DFT results

## tetragonal CaTaWO₆ (P4₂nm, #102)
r2SCAN+U shifted to the HSE06 gap results
theoretical onset–gap separation (E_onset − E_gap): 0.16 eV
E_onset (direct absorption, α = 10/μm): 3.42 eV
direct absorption coefficient at 589 nm: 3.1 per μm
theoretical maximum power conversion efficiency of a 0.5 μm thick solar cell from direct absorption: 25.2 %

## rhombohedral CaBi₂O₄ (R3m, #160)
r2SCAN shifted to the HSE06 gap+SOC results
theoretical onset–gap separation (E_onset − E_gap): 0.49 eV
E_onset (direct absorption, α = 10/μm): 2.95 eV
direct absorption coefficient at 589 nm: 0.00 per μm
theoretical maximum power conversion efficiency of a 0.5 μm thick solar cell from direct absorption: 9.7 %

## monoclinic CsKZrSe₃ (C2/c, #15)
r2SCAN+rVV10 shifted to the HSE06 gap results
theoretical onset–gap separation (E_onset − E_gap): 0.16 eV
E_onset (direct absorption, α = 10/μm): 2.89 eV
direct absorption coefficient at 589 nm: 0.00 per μm
theoretical maximum power conversion efficiency of a 0.5 μm thick solar cell from direct absorption: 10.5 %

## monoclinic Y₂MnCrO₆ (P2₁/c, #14)
r2SCAN+U shifted to the HSE06 gap results
theoretical onset–gap separation (E_onset − E_gap): 0.03 eV
E_onset (direct absorption, α = 10/μm): 2.74 eV
direct absorption coefficient at 589 nm: 0.00 per μm
theoretical maximum power conversion efficiency of a 0.5 μm thick solar cell from direct absorption: 8.2 %

## tetragonal Sr₃P₂ (strontium phosphide) (I4̄2d, #122)
r2SCAN+rVV10 shifted to the HSE06 gap results
theoretical onset–gap separation (E_onset − E_gap): 0.07 eV
E_onset (direct absorption, α = 10/μm): 2.53 eV
direct absorption coefficient at 589 nm: 5.0 per μm
theoretical maximum power conversion efficiency of a 0.5 μm thick solar cell from direct absorption: 18.4 %

## TlYSe2 (R-3m)
r2SCAN+rVV10 shifted to the HSE06 gap results
theoretical onset–gap separation (E_onset − E_gap): 1.11 eV
E_onset (direct absorption, α = 10/μm): 3.38 eV
direct absorption coefficient at 589 nm: 0.00 per μm
theoretical maximum power conversion efficiency of a 0.5 μm thick solar cell from direct absorption: 3.9 %

## rhombohedral IrTe₂Cl (R3m, #160)
r2SCAN shifted to the HSE06 gap+SOC results
theoretical onset–gap separation (E_onset − E_gap): 0.84 eV
E_onset (direct absorption, α = 10/μm): 1.87 eV
direct absorption coefficient at 589 nm: 24 per μm
theoretical maximum power conversion efficiency of a 0.5 μm thick solar cell from direct absorption: 9.0 %

## monoclinic CaRh₃O₆ (P2₁/m, #11)
r2SCAN shifted to the HSE06 gap results
theoretical onset–gap separation (E_onset − E_gap): 0.09 eV
E_onset (direct absorption, α = 10/μm): 1.42 eV
direct absorption coefficient at 589 nm: 5.9 per μm
theoretical maximum power conversion efficiency of a 0.5 μm thick solar cell from direct absorption: 30.5 %

## triclinic RuP₃ (P1̄, #2)
r2SCAN shifted to the HSE06 gap results
theoretical onset–gap separation (E_onset − E_gap): 0.29 eV
E_onset (direct absorption, α = 10/μm): 2.70 eV
direct absorption coefficient at 589 nm: 0.035 per μm
theoretical maximum power conversion efficiency of a 0.5 μm thick solar cell from direct absorption: 15.8 %

## tetragonal MgInAlTe₄ (I4̄, #82)
r2SCAN+rVV10 shifted to the HSE06 gap results
theoretical onset–gap separation (E_onset − E_gap): 0.23 eV
E_onset (direct absorption, α = 10/μm): 2.75 eV
direct absorption coefficient at 589 nm: 0.00 per μm
theoretical maximum power conversion efficiency of a 0.5 μm thick solar cell from direct absorption: 12.6 %

## monoclinic CsK₃Cd₂Sn₂ (Pm, #6)
r2SCAN shifted to the HSE06 gap results
theoretical onset–gap separation (E_onset − E_gap): 0.33 eV
E_onset (direct absorption, α = 10/μm): 1.58 eV
direct absorption coefficient at 589 nm: 45 per μm
theoretical maximum power conversion efficiency of a 0.5 μm thick solar cell from direct absorption: 9.2 %

## trigonal CoSb₂O₆ (cobalt antimonate) (P321, #150)
r2SCAN+U shifted to the HSE06 gap results
theoretical onset–gap separation (E_onset − E_gap): 1.02 eV
E_onset (direct absorption, α = 10/μm): 3.63 eV
direct absorption coefficient at 589 nm: 1.1 per μm
theoretical maximum power conversion efficiency of a 0.5 μm thick solar cell from direct absorption: 14.0 %

## rhombohedral Rb₂KCrI₆ (R3̄, #148)
r2SCAN+U+rVV10 shifted to the HSE06 gap results
theoretical onset–gap separation (E_onset − E_gap): 0.19 eV
E_onset (direct absorption, α = 10/μm): 2.39 eV
direct absorption coefficient at 589 nm: 0.00 per μm
theoretical maximum power conversion efficiency of a 0.5 μm thick solar cell from direct absorption: 15.8 %

## BiCuTe2 (Pnma)
r2SCAN+rVV10 shifted to the HSE06 gap results
theoretical onset–gap separation (E_onset − E_gap): 0.49 eV
E_onset (direct absorption, α = 10/μm): 1.49 eV
direct absorption coefficient at 589 nm: 47 per μm
theoretical maximum power conversion efficiency of a 0.5 μm thick solar cell from direct absorption: 16.0 %

## orthorhombic LiMgP (Pnma, #62)
r2SCAN shifted to the HSE06 gap results
theoretical onset–gap separation (E_onset − E_gap): 1.27 eV
E_onset (direct absorption, α = 10/μm): 3.86 eV
direct absorption coefficient at 589 nm: 0.00 per μm
theoretical maximum power conversion efficiency of a 0.5 μm thick solar cell from direct absorption: 1.9 %

## monoclinic CaYAgSe₃ (P2₁/m, #11)
r2SCAN shifted to the HSE06 gap results
theoretical onset–gap separation (E_onset − E_gap): 0.65 eV
E_onset (direct absorption, α = 10/μm): 3.20 eV
direct absorption coefficient at 589 nm: 0.55 per μm
theoretical maximum power conversion efficiency of a 0.5 μm thick solar cell from direct absorption: 13.3 %

## monoclinic Tl₃Ac₂BiS₆ (C2/m, #12)
r2SCAN+rVV10 shifted to the HSE06 gap results
theoretical onset–gap separation (E_onset − E_gap): 0.64 eV
E_onset (direct absorption, α = 10/μm): 2.84 eV
direct absorption coefficient at 589 nm: 0.00 per μm
theoretical maximum power conversion efficiency of a 0.5 μm thick solar cell from direct absorption: 7.8 %

## orthorhombic La₂PrNdO₄Se₃ (Amm2, #38)
r2SCAN shifted to the HSE06 gap results
remark: 4f levels left out
theoretical onset–gap separation (E_onset − E_gap): 0.10 eV
E_onset (direct absorption, α = 10/μm): 2.46 eV
direct absorption coefficient at 589 nm: 0.00 per μm
theoretical maximum power conversion efficiency of a 0.5 μm thick solar cell from direct absorption: 14.1 %

## monoclinic Li₂CeNdSe₄ (P2/m, #10)
r2SCAN+rVV10 shifted to the HSE06 gap results
remark: 4f levels left out
theoretical onset–gap separation (E_onset − E_gap): 0.36 eV
E_onset (direct absorption, α = 10/μm): 4.34 eV
direct absorption coefficient at 589 nm: 0.00 per μm
theoretical maximum power conversion efficiency of a 0.5 μm thick solar cell from direct absorption: 9.6 %

## triclinic Li₂Pu₂Br₇ (P1̄, #2)
r2SCAN+rVV10 shifted to the HSE06 gap results
theoretical onset–gap separation (E_onset − E_gap): 0.01 eV
E_onset (direct absorption, α = 10/μm): 0.70 eV
direct absorption coefficient at 589 nm: 0.43 per μm
theoretical maximum power conversion efficiency of a 0.5 μm thick solar cell from direct absorption: 13.1 %

## monoclinic Ba₂NbVS₆ (C2/m, #12)
r2SCAN shifted to the HSE06 gap results
theoretical onset–gap separation (E_onset − E_gap): 0.24 eV
E_onset (direct absorption, α = 10/μm): 1.61 eV
direct absorption coefficient at 589 nm: 27 per μm
theoretical maximum power conversion efficiency of a 0.5 μm thick solar cell from direct absorption: 26.6 %

## orthorhombic Sr₄SbBr₅ (Immm, #71)
r2SCAN+rVV10 shifted to the HSE06 gap results
theoretical onset–gap separation (E_onset − E_gap): 0.02 eV
E_onset (direct absorption, α = 10/μm): 3.33 eV
direct absorption coefficient at 589 nm: 1.2 per μm
theoretical maximum power conversion efficiency of a 0.5 μm thick solar cell from direct absorption: 20.2 %

## tetragonal HgInGaSe₄ (I4̄, #82)
r2SCAN+rVV10 shifted to the HSE06 gap results
theoretical onset–gap separation (E_onset − E_gap): 0.04 eV
E_onset (direct absorption, α = 10/μm): 2.86 eV
direct absorption coefficient at 589 nm: 4.6 per μm
theoretical maximum power conversion efficiency of a 0.5 μm thick solar cell from direct absorption: 27.5 %

## monoclinic C₁₃H₁₅N₃O₂ (P2₁/m, #11)
r2SCAN+rVV10 shifted to the HSE06 gap results
theoretical onset–gap separation (E_onset − E_gap): 1.49 eV
E_onset (direct absorption, α = 10/μm): 4.68 eV
direct absorption coefficient at 589 nm: 0.00 per μm
theoretical maximum power conversion efficiency of a 0.5 μm thick solar cell from direct absorption: 0.8 %

## monoclinic CeHg₂Co₃F₁₂ (C2/m, #12)
r2SCAN+U shifted to the HSE06 gap results
theoretical onset–gap separation (E_onset − E_gap): 0.28 eV
E_onset (direct absorption, α = 10/μm): 2.34 eV
direct absorption coefficient at 589 nm: 5.8 per μm
theoretical maximum power conversion efficiency of a 0.5 μm thick solar cell from direct absorption: 24.5 %

## monoclinic AgCrTiS₄ (P2, #3)
r2SCAN shifted to the HSE06 gap results
theoretical onset–gap separation (E_onset − E_gap): 0.18 eV
E_onset (direct absorption, α = 10/μm): 1.69 eV
direct absorption coefficient at 589 nm: 29 per μm
theoretical maximum power conversion efficiency of a 0.5 μm thick solar cell from direct absorption: 28.7 %

## monoclinic Cs₂PbSn₂S₄ (C2/m, #12)
r2SCAN+rVV10 shifted to the HSE06 gap results
theoretical onset–gap separation (E_onset − E_gap): 0.14 eV
E_onset (direct absorption, α = 10/μm): 2.24 eV
direct absorption coefficient at 589 nm: 6.5 per μm
theoretical maximum power conversion efficiency of a 0.5 μm thick solar cell from direct absorption: 28.8 %

## trigonal PbInPuBr₆ (P3̄1c, #163)
r2SCAN+rVV10 shifted to the HSE06 gap results
theoretical onset–gap separation (E_onset − E_gap): 0.18 eV
E_onset (direct absorption, α = 10/μm): 4.78 eV
direct absorption coefficient at 589 nm: 0.00 per μm
theoretical maximum power conversion efficiency of a 0.5 μm thick solar cell from direct absorption: 5.4 %

## monoclinic Ca₂RhF₈ (C2/m, #12)
r2SCAN shifted to the HSE06 gap results
theoretical onset–gap separation (E_onset − E_gap): 0.05 eV
E_onset (direct absorption, α = 10/μm): 2.37 eV
direct absorption coefficient at 589 nm: 0.00 per μm
theoretical maximum power conversion efficiency of a 0.5 μm thick solar cell from direct absorption: 6.7 %

## orthorhombic WMoTe₄ (Cmm2, #35)
r2SCAN+rVV10 shifted to the HSE06 gap results
theoretical onset–gap separation (E_onset − E_gap): 0.08 eV
E_onset (direct absorption, α = 10/μm): 1.52 eV
direct absorption coefficient at 589 nm: 24 per μm
theoretical maximum power conversion efficiency of a 0.5 μm thick solar cell from direct absorption: 30.5 %

## orthorhombic Ba₂MgAsP (Cmc2₁, #36)
r2SCAN+rVV10 shifted to the HSE06 gap results
theoretical onset–gap separation (E_onset − E_gap): 0.23 eV
E_onset (direct absorption, α = 10/μm): 2.33 eV
direct absorption coefficient at 589 nm: 4.6 per μm
theoretical maximum power conversion efficiency of a 0.5 μm thick solar cell from direct absorption: 23.2 %

## tetragonal BaMn₂P₂ (I4/mmm, #139)
r2SCAN shifted to the HSE06 gap results
theoretical onset–gap separation (E_onset − E_gap): 0.19 eV
E_onset (direct absorption, α = 10/μm): 1.91 eV
direct absorption coefficient at 589 nm: 19 per μm
theoretical maximum power conversion efficiency of a 0.5 μm thick solar cell from direct absorption: 26.1 %